monoclinic ordered CuAl0.5Ga0.5O2 [P2/c], 2 + 2 superlattice by GGA-PBEsol => bulk modulus K 174 GPa
CrSiPO [P4/nmm] by r²SCAN => volume per atom 16 Å³/atom